Simulation summary

cubic RhSbTe in P213, calculated at 300 K
functional: DFT (r2SCAN)
frequency ω at which the normalized cumulative κL of 100 nm grains reaches 50%: 85 1/cm
frequency ω at which the normalized cumulative κL of 100 nm grains reaches 90%: 161 1/cm

orthorhombic Sr2Si in Pnma, at 300 K
functional: DFT (r2SCAN)
frequency ω at which the normalized cumulative κL of 100 nm grains reaches 50%: 50 1/cm
frequency ω at which the normalized cumulative κL of 100 nm grains reaches 90%: 129 1/cm

rhombohedral CrP2Se6 in R3, calculated at 600 K
functional: r2SCAN+rVV10
frequency ω at which the normalized cumulative κL of 100 nm grains reaches 50%: 40 1/cm
frequency ω at which the normalized cumulative κL of 100 nm grains reaches 90%: 100 1/cm

monoclinic CsAuSe3 in C2/c, calculated at 300 K
functional: r2SCAN+rVV10
frequency ω at which the normalized cumulative κL of 100 nm grains reaches 50%: 25 1/cm
frequency ω at which the normalized cumulative κL of 100 nm grains reaches 90%: 75 1/cm

orthorhombic MgPd3O6 in Cmmm, calculated at 300 K
functional: DFT (r2SCAN)
frequency ω at which the normalized cumulative κL of 100 nm grains reaches 50%: 122 1/cm
frequency ω at which the normalized cumulative κL of 100 nm grains reaches 90%: 330 1/cm

trigonal YScIrO6 in P-31c, calculated at 300 K
functional: DFT (r2SCAN)
frequency ω at which the normalized cumulative κL of 100 nm grains reaches 50%: 72 1/cm
frequency ω at which the normalized cumulative κL of 100 nm grains reaches 90%: 204 1/cm

rhombohedral ScAlCr2O6 in R3, calculated at 300 K
functional: r2SCAN+U
frequency ω at which the normalized cumulative κL of 100 nm grains reaches 50%: 141 1/cm
frequency ω at which the normalized cumulative κL of 100 nm grains reaches 90%: 309 1/cm

CsAuO in I4/mmm, at 300 K
functional: r2SCAN+rVV10
frequency ω at which the normalized cumulative κL of 100 nm grains reaches 50%: 32 1/cm
frequency ω at which the normalized cumulative κL of 100 nm grains reaches 90%: 66 1/cm

tetragonal GaSnMoO6 in P42nm, calculated at 600 K
functional: r2SCAN+U
frequency ω at which the normalized cumulative κL of 100 nm grains reaches 50%: 106 1/cm
frequency ω at which the normalized cumulative κL of 100 nm grains reaches 90%: 263 1/cm

Sb2O5 in C2/c, at 300 K
functional: DFT (r2SCAN)
frequency ω at which the normalized cumulative κL of 100 nm grains reaches 50%: 100 1/cm
frequency ω at which the normalized cumulative κL of 100 nm grains reaches 90%: 228 1/cm

Cs2UO4 in I4/mmm, at 300 K
functional: DFT (r2SCAN)
frequency ω at which the normalized cumulative κL of 100 nm grains reaches 50%: 82 1/cm
frequency ω at which the normalized cumulative κL of 100 nm grains reaches 90%: 371 1/cm

orthorhombic Gd2HfO5 in Cmcm, calculated at 600 K
functional: DFT (r2SCAN)
frequency ω at which the normalized cumulative κL of 100 nm grains reaches 50%: 71 1/cm
frequency ω at which the normalized cumulative κL of 100 nm grains reaches 90%: 229 1/cm

Ba2Cu(AsO4)2 in C2/m, at 300 K
functional: DFT (r2SCAN)
frequency ω at which the normalized cumulative κL of 100 nm grains reaches 50%: 56 1/cm
frequency ω at which the normalized cumulative κL of 100 nm grains reaches 90%: 359 1/cm

cubic Cs2Pb2O3 in I213, calculated at 300 K
functional: r2SCAN+rVV10
frequency ω at which the normalized cumulative κL of 100 nm grains reaches 50%: 24 1/cm
frequency ω at which the normalized cumulative κL of 100 nm grains reaches 90%: 76 1/cm

CsGdP4O12 in P21/c, at 600 K
functional: DFT (r2SCAN)
frequency ω at which the normalized cumulative κL of 100 nm grains reaches 50%: 56 1/cm
frequency ω at which the normalized cumulative κL of 100 nm grains reaches 90%: 784 1/cm

LiNbO3-type nickel titanium trioxide, calculated at 600 K
functional: r2SCAN+U
frequency ω at which the normalized cumulative κL of 100 nm grains reaches 50%: 117 1/cm
frequency ω at which the normalized cumulative κL of 100 nm grains reaches 90%: 266 1/cm

monoclinic SrMnOSe in P21/m, calculated at 300 K
functional: DFT (r2SCAN)
frequency ω at which the normalized cumulative κL of 100 nm grains reaches 50%: 57 1/cm
frequency ω at which the normalized cumulative κL of 100 nm grains reaches 90%: 135 1/cm

Sr2AgSbO6 in P21/c, at 600 K
functional: DFT (r2SCAN)
frequency ω at which the normalized cumulative κL of 100 nm grains reaches 50%: 65 1/cm
frequency ω at which the normalized cumulative κL of 100 nm grains reaches 90%: 246 1/cm

tetragonal AgCuZnSnTe4 in I-4, calculated at 300 K
functional: r2SCAN+rVV10
frequency ω at which the normalized cumulative κL of 100 nm grains reaches 50%: 38 1/cm
frequency ω at which the normalized cumulative κL of 100 nm grains reaches 90%: 81 1/cm

monoclinic GeSiSe3 in C2/m, calculated at 300 K
functional: r2SCAN+rVV10
frequency ω at which the normalized cumulative κL of 100 nm grains reaches 50%: 67 1/cm
frequency ω at which the normalized cumulative κL of 100 nm grains reaches 90%: 139 1/cm

orthorhombic Nd2Cu2O5 in Pbam, calculated at 300 K
functional: DFT (r2SCAN)
frequency ω at which the normalized cumulative κL of 100 nm grains reaches 50%: 78 1/cm
frequency ω at which the normalized cumulative κL of 100 nm grains reaches 90%: 314 1/cm

rhombohedral AuInS2 in R-3m, calculated at 300 K
functional: DFT (r2SCAN)
frequency ω at which the normalized cumulative κL of 100 nm grains reaches 50%: 51 1/cm
frequency ω at which the normalized cumulative κL of 100 nm grains reaches 90%: 143 1/cm

tetragonal BaCa2Ti2H14 in I4/mmm, calculated at 300 K
functional: DFT (r2SCAN)
frequency ω at which the normalized cumulative κL of 100 nm grains reaches 50%: 80 1/cm
frequency ω at which the normalized cumulative κL of 100 nm grains reaches 90%: 200 1/cm

ZnAl2Se2S2 in C2, at 300 K
functional: DFT (r2SCAN)
frequency ω at which the normalized cumulative κL of 100 nm grains reaches 50%: 60 1/cm
frequency ω at which the normalized cumulative κL of 100 nm grains reaches 90%: 132 1/cm